Calculated properties

According to r²SCAN, a neutral S monovacancy in AgCu2PS4 (space group #31) (under S-rich growth conditions, 2a site at x = 0, y = 0.13, z = 0.59) has a ΔE_f without atomic relaxation of 2.53 eV and a change in total magnetic moment of 0.0 Bohr magnetons. According to r²SCAN, Mn4GaC (space group #97) (remark: not the ground state; doubtful; without LO-TO splitting) has a maximum zone-center phonon frequency (no LO-TO splitting) of 530 cm⁻¹. According to r²SCAN, BaMg2S3 (space group #71) has a G-modulus of 33.1 GPa, a tensile modulus of 83.5 GPa, a Poisson's ratio σ of 0.26, a crystallographic density D_x of 3.37 g/cm^3, a hydrostatic bulk modulus of 58.1 GPa and a universal anisotropy index A^U of 0.23. According to PET-OMat-S (machine-learned potential), ZrPdGe (space group #187) has a lowest optical phonon frequency at Γ (imaginary shown as negative) of 86.38 cm⁻¹. According to SCC-DFTB+LJ (tight binding), C20H14S2 (space group #14) (at 2 GPa) (remark: doubtful) has a CBM effective mass of 7.20 m_e. According to r²SCAN, ScNb2Si (space group #123) (remark: doubtful) has an average Fermi velocity of 3.062 10⁵ m/s. At the r²SCAN level, YbMgNiH4 (space group #198) shows a one-dimensional r.m.s. amplitude of vibration of ytterbium atoms at 0 K of 0.045 angstrom, a one-dimensional r.m.s. amplitude of vibration of magnesium atoms at 0 K of 0.056 angstrom, a one-dimensional r.m.s. amplitude of vibration of nickel atoms at 0 K of 0.045 angstrom and a one-dimensional r.m.s. amplitude of vibration of hydrogen atoms at 0 K of 0.143 angstrom. At the r²SCAN level, LuAg2 (space group #139) shows an elastic tensor component C11 of 115 GPa, an elastic tensor component C12 of 83.8 GPa, an elastic tensor component C13 of 68.8 GPa, an elastic tensor component C33 of 158 GPa, an elastic tensor component C44 of 42.2 GPa and an elastic tensor component C66 of 75.0 GPa. According to r²SCAN, CaFe2O4-type BaHo2O4 (for T = 300 K) has a median v_g of heat-carrying phonons along the direction of lowest κ of 2.1 km/s and a median τ of heat-carrying phonons along the direction of lowest κ of 25 ps. According to r²SCAN, Na4CuAuAs2 (space group #12) has an average on-site harmonic force constant for sodium of 30 N/m, an average on-site harmonic force constant for copper of 92 N/m, an average on-site harmonic force constant for gold of 99 N/m and an average on-site harmonic force constant for arsenic of 110 N/m. At the PBEsol+DMFT level, CaNiSnGe2 (space group #107) shows a largest long-lived d-shell local moment in the paramagnetic state of 0.030 Bohr magnetons, a largest equal-time local magnetic moment of any d shell of 0.956 Bohr magnetons and a quasiparticle mass renormalisation of 1.063. At the r2SCAN+rVV10 level, Li2MgPb (space group #225) shows an E_form of -0.30 eV atom⁻¹. According to r²SCAN, La2CoNi3P4 (space group #115) has a spontaneous magnetization of 0.12 T and an electron spin polarisation at ε_F of 13 %. At the r²SCAN level, a GaAlP2(11-20) slab (space group #160) (top layer GaAlP2, then GaAlP2) shows a vertical relaxation of surface gallium (negative towards the centre of the slab) of -0.43 angstrom, a vertical relaxation of surface aluminum (negative towards the centre of the slab) of -0.42 angstrom and a vertical relaxation of surface phosphorus (negative towards the centre of the slab) of 0.18 angstrom. According to r²SCAN, Pd2Cu (space group #194) has a real part of the relative permittivity at 633 nm of -7.8 and an imaginary part of the relative permittivity at 633 nm of 19. According to r²SCAN, NaLiB2N2H10 (space group #2) has an average on-site harmonic force constant for sodium of 37 N/m, an average on-site harmonic force constant for lithium of 58 N/m, an average on-site harmonic force constant for boron of 497 N/m, an average on-site harmonic force constant for nitrogen of 676 N/m and an average on-site harmonic force constant for hydrogen of 190 N/m. At the r²SCAN level, CaPd4Pt2 (space group I4/mmm) shows a real part of the relative permittivity at 633 nm of -7.5 and an imaginary part of the relative permittivity at 633 nm of 16. At the HISS level, a NaFeO6I(11-20) slab (space group #149) (7.5 Å thick film) (remark: doubtful) shows a surface electron affinity (EA) of 8.55 eV. At the r2SCAN with HSE06 band edges level, Mg on the Lu site in M-type lutetium orthotantalate shows an unpaired-spin count for q = +2 of 1, an unpaired-spin count for q = +1 of 0.00, an unpaired-spin count for q = 0 of 1 and an unpaired-spin count for q = -1 of 0.00. According to r2SCAN+U, V4O3F9 (space group #1) has a valence-band effective DOS at room temperature of 4.8e+20 cm⁻³, a valence-band separation E_v1 − E_v2 within the VBM spin channel of 0.03 eV and a ΔE to VB top of opposite spin of 0.03 eV. At the r²SCAN level, the 237Np Mössbauer parameters of Na3Bi2NpS6 (space group #12) shows an isomer shift at Np nuclei (NpAl2 standard) of 22 mm/s. According to r2SCAN+rVV10, m-tantalum trisulphide has an average on-site harmonic force constant for tantalum of 286 N/m and an average on-site harmonic force constant for sulfur of 172 N/m. At the r2SCAN+U level, Ti2TaO6 (space group #102) shows an elastic tensor component C11 of 303 GPa, an elastic tensor component C12 of 202 GPa, an elastic tensor component C13 of 162 GPa, an elastic tensor component C33 of 411 GPa, an elastic tensor component C44 of 103 GPa and an elastic tensor component C66 of 221 GPa. At the r²SCAN level, Ca2MnPd3Ge4 (space group #115) shows a N_3d(E_F) of Ca in states/(eV·Ca atom) of 0.29, a N_3d(E_F) of Mn in states/(eV·Mn atom) of 0.47, a N_4d(E_F) of Pd in states/(eV·Pd atom) of 0.27, a N_4s(E_F) of Ge in states/(eV·Ge atom) of 0.050 and a N_4p(E_F) of Ge in states/(eV·Ge atom) of 0.47.